DFT results

DFT (r2SCAN) run on Sn2Mn2Ba (space group I4/mmm, no. 139) finished: energy above the hull (EAH) = 0.0 meV atom⁻¹, atomization energy per atom = 3.44 eV per atom, D(EF) = 0.14 per eV per atom, Sommerfeld parameter γ from the bare DOS at EF = 1.65 mJ/(mol K²), volumetric mass density = 6.05 g/cm^3, energy of formation including the spin-orbit interaction = -0.438 eV per atom
r2SCAN+rVV10 run on Y3Te4 (space group Pbam, no. 55) finished: energy above the hull (EAH) = 25 meV atom⁻¹, atomization energy per atom = 4.95 eV per atom, D(EF) = 0.26 per eV per atom, Sommerfeld parameter γ from the bare DOS at EF = 4.34 mJ/(mol K²), volumetric mass density = 5.51 g/cm^3, energy of formation including the spin-orbit interaction = -1.647 eV per atom
DFT (r2SCAN) run on ScMnCoB2 (space group I-4m2) finished: energy above the hull (EAH) = 91 meV atom⁻¹, atomization energy per atom = 5.40 eV per atom, D(EF) = 0.42 per eV per atom, Sommerfeld parameter γ from the bare DOS at EF = 5.00 mJ/(mol K²), volumetric mass density = 5.68 g/cm^3
DFT (r2SCAN) run on AuRhMn2N (space group P4/mmm, no. 123) finished: energy above the hull (EAH) = 1 meV atom⁻¹, atomization energy per atom = 4.44 eV per atom, D(EF) = 0.40 per eV per atom, Sommerfeld parameter γ from the bare DOS at EF = 4.75 mJ/(mol K²), volumetric mass density = 10.78 g/cm^3, energy of formation including the spin-orbit interaction = -0.422 eV per atom
r2SCAN+rVV10 run on RbAuBi2 (space group P2/m) finished: energy above the hull (EAH) = 21 meV atom⁻¹, atomization energy per atom = 2.70 eV per atom, D(EF) = 0.22 per eV per atom, Sommerfeld parameter γ from the bare DOS at EF = 2.04 mJ/(mol K²), volumetric mass density = 8.41 g/cm^3, energy of formation including the spin-orbit interaction = -0.259 eV per atom
DFT (r2SCAN) run on CuSrBaGe3 (space group Fmmm, no. 69) finished: energy above the hull (EAH) = 17 meV atom⁻¹, atomization energy per atom = 3.82 eV per atom, D(EF) = 0.18 per eV per atom, Sommerfeld parameter γ from the bare DOS at EF = 2.46 mJ/(mol K²), volumetric mass density = 5.53 g/cm^3
r2SCAN+rVV10 run on Am3CeAs4 (space group Cmmm, no. 65) finished: energy above the hull (EAH) = 2 meV atom⁻¹, atomization energy per atom = 4.48 eV per atom, D(EF) = 1.03 per eV per atom, Sommerfeld parameter γ from the bare DOS at EF = 19.44 mJ/(mol K²), volumetric mass density = 9.30 g/cm^3
DFT (r2SCAN) run on CuPdHf4 (space group Cmmm, no. 65) finished: energy above the hull (EAH) = 6 meV atom⁻¹, atomization energy per atom = 5.90 eV per atom, D(EF) = 0.61 per eV per atom, Sommerfeld parameter γ from the bare DOS at EF = 8.64 mJ/(mol K²), volumetric mass density = 12.9 g/cm^3, energy of formation including the spin-orbit interaction = -0.330 eV per atom
DFT (r2SCAN) run on Ca2Ir12Si7 (space group P-6) finished: energy above the hull (EAH) = 0.0 meV atom⁻¹, atomization energy per atom = 6.61 eV per atom, D(EF) = 0.28 per eV per atom, Sommerfeld parameter γ from the bare DOS at EF = 13.9 mJ/(mol K²), volumetric mass density = 13.71 g/cm^3, energy of formation including the spin-orbit interaction = -0.765 eV per atom
DFT (r2SCAN) run on Ga4MgY (space group P-6m2, no. 187) finished: energy above the hull (EAH) = 22 meV atom⁻¹, atomization energy per atom = 3.30 eV per atom, D(EF) = 0.26 per eV per atom, Sommerfeld parameter γ from the bare DOS at EF = 3.72 mJ/(mol K²), volumetric mass density = 5.72 g/cm^3
DFT (r2SCAN) run on Ag2InAl2 (space group P4/mbm) finished: energy above the hull (EAH) = 112 meV atom⁻¹, atomization energy per atom = 3.00 eV per atom, D(EF) = 0.28 per eV per atom, Sommerfeld parameter γ from the bare DOS at EF = 3.25 mJ/(mol K²), volumetric mass density = 6.75 g/cm^3
DFT (r2SCAN) run on Sn5Au3Ca2 (space group Cmc2_1, no. 36) finished: energy above the hull (EAH) = 68 meV atom⁻¹, atomization energy per atom = 3.52 eV per atom, D(EF) = 0.35 per eV per atom, Sommerfeld parameter γ from the bare DOS at EF = 8.2 mJ/(mol K²), volumetric mass density = 8.66 g/cm^3, energy of formation including the spin-orbit interaction = -0.453 eV per atom
DFT (r2SCAN) run on Th2LiSi2 (space group P4/mbm, no. 127) finished: energy above the hull (EAH) = 0.0 meV atom⁻¹, atomization energy per atom = 5.19 eV per atom, D(EF) = 0.21 per eV per atom, Sommerfeld parameter γ from the bare DOS at EF = 2.45 mJ/(mol K²), volumetric mass density = 7.47 g/cm^3, energy of formation including the spin-orbit interaction = -0.641 eV per atom
DFT (r2SCAN) run on Ta3CSb (space group Cmcm) finished: energy above the hull (EAH) = 192 meV atom⁻¹, atomization energy per atom = 7.11 eV per atom, D(EF) = 0.42 per eV per atom, Sommerfeld parameter γ from the bare DOS at EF = 4.95 mJ/(mol K²), volumetric mass density = 13.87 g/cm^3, energy of formation including the spin-orbit interaction = -0.311 eV per atom
r2SCAN+U run on LiV2F6 (space group P42/mnm) finished: energy above the hull (EAH) = 0.0 meV atom⁻¹, D(EF) = 0.25 per eV per atom, Sommerfeld parameter γ from the bare DOS at EF = 5.40 mJ/(mol K²), volumetric mass density = 3.66 g/cm^3
DFT (r2SCAN) run on AgPd3Ba4 (space group Pmm2, no. 25) finished: energy above the hull (EAH) = 5 meV atom⁻¹, atomization energy per atom = 3.42 eV per atom, D(EF) = 0.42 per eV per atom, Sommerfeld parameter γ from the bare DOS at EF = 8.00 mJ/(mol K²), volumetric mass density = 6.34 g/cm^3
DFT (r2SCAN) run on In2SrGe (space group P4/mmm, no. 123) finished: energy above the hull (EAH) = 190 meV atom⁻¹, atomization energy per atom = 2.92 eV per atom, D(EF) = 0.45 per eV per atom, Sommerfeld parameter γ from the bare DOS at EF = 4.24 mJ/(mol K²), volumetric mass density = 6.21 g/cm^3
DFT (r2SCAN) run on MgY2S3 (space group P-3m1, no. 164) finished: energy above the hull (EAH) = 40 meV atom⁻¹, atomization energy per atom = 5.17 eV per atom, D(EF) = 0.29 per eV per atom, Sommerfeld parameter γ from the bare DOS at EF = 4.08 mJ/(mol K²), volumetric mass density = 4.10 g/cm^3
DFT (r2SCAN) run on Ir4TiMg3 (space group P4/mmm, no. 123) finished: energy above the hull (EAH) = 20 meV atom⁻¹, atomization energy per atom = 5.41 eV per atom, D(EF) = 0.34 per eV per atom, Sommerfeld parameter γ from the bare DOS at EF = 6.32 mJ/(mol K²), volumetric mass density = 12.62 g/cm^3, energy of formation including the spin-orbit interaction = -0.595 eV per atom
DFT (r2SCAN) run on Mg3TaPt4 (space group P4/mmm) finished: energy above the hull (EAH) = 15 meV atom⁻¹, atomization energy per atom = 5.32 eV per atom, D(EF) = 0.35 per eV per atom, Sommerfeld parameter γ from the bare DOS at EF = 6.56 mJ/(mol K²), volumetric mass density = 13.69 g/cm^3, energy of formation including the spin-orbit interaction = -0.815 eV per atom
DFT (r2SCAN) run on CuSr2S3 (space group Immm, no. 71) finished: energy above the hull (EAH) = 83 meV atom⁻¹, atomization energy per atom = 4.38 eV per atom, D(EF) = 0.11 per eV per atom, Sommerfeld parameter γ from the bare DOS at EF = 1.56 mJ/(mol K²), volumetric mass density = 3.92 g/cm^3
DFT (r2SCAN) run on YCu6Ga4 (space group P-6m2) finished: energy above the hull (EAH) = 47 meV atom⁻¹, atomization energy per atom = 3.78 eV per atom, D(EF) = 0.31 per eV per atom, Sommerfeld parameter γ from the bare DOS at EF = 8.1 mJ/(mol K²), volumetric mass density = 7.73 g/cm^3
DFT (r2SCAN) run on GaRhCoV (space group F-43m, no. 216) finished: energy above the hull (EAH) = 12 meV atom⁻¹, atomization energy per atom = 4.88 eV per atom, D(EF) = 0.13 per eV per atom, Sommerfeld parameter γ from the bare DOS at EF = 1.24 mJ/(mol K²), volumetric mass density = 9.12 g/cm^3
DFT (r2SCAN) run on CdPbAg2F8 (space group I-4m2, no. 119) finished: energy above the hull (EAH) = 58 meV atom⁻¹, atomization energy per atom = 3.27 eV per atom, D(EF) = 0.19 per eV per atom, Sommerfeld parameter γ from the bare DOS at EF = 5.5 mJ/(mol K²), volumetric mass density = 6.89 g/cm^3, energy of formation including the spin-orbit interaction = -1.852 eV per atom